First-principles data

Ca2NiCuSn4 [Amm2] | r2SCAN meta-GGA | resistivity times mean free path along worst axis 31.0 ×10⁻¹⁶ Ω m²
CaLaNi2Ga4 [Amm2] | r2SCAN meta-GGA | resistivity times mean free path along worst axis 20.0 ×10⁻¹⁶ Ω m²
CeAgSn [P63mc] | r2SCAN meta-GGA | resistivity times mean free path along worst axis 814 ×10⁻¹⁶ Ω m²
Y2Mg5 [Ibam] | r2SCAN meta-GGA | resistivity times mean free path along worst axis 20.4 ×10⁻¹⁶ Ω m²
ZrTiCuIn [P4mm] | r2SCAN meta-GGA | resistivity times mean free path along worst axis 64.6 ×10⁻¹⁶ Ω m²
Ta3RuRh2 [P4/mmm] | r2SCAN meta-GGA | resistivity times mean free path along worst axis 10.5 ×10⁻¹⁶ Ω m²
HfTaV2Ge2 [P4mm] | r2SCAN meta-GGA | resistivity times mean free path along worst axis 29.7 ×10⁻¹⁶ Ω m²
MgNiBN [P4/nmm] | r2SCAN meta-GGA | resistivity times mean free path along worst axis 334 ×10⁻¹⁶ Ω m²